Simulation summary

ordered AgAlSe1.5S0.5 (C2) by DFT-r2SCAN (remark: signs depend on the cell's orientation) => piezoelectric strain coefficient (d14) -1.3 pC/N, piezoelectric strain coefficient (d16) -6.6 pC/N, piezoelectric strain coefficient (d21) -5.3 pC/N, piezoelectric strain coefficient (d22) -2.6 pC/N, piezoelectric strain coefficient (d23) 10.8 pC/N, piezoelectric strain coefficient (d25) 7.9 pC/N
Bi2CeLi (P4/nmm) by r2SCAN+rVV10 => energy above hull 0.0 meV/atom, cohesive energy 3.58 eV/atom, density 8.56 g/cm³, formation energy with spin-orbit coupling -0.807 eV/atom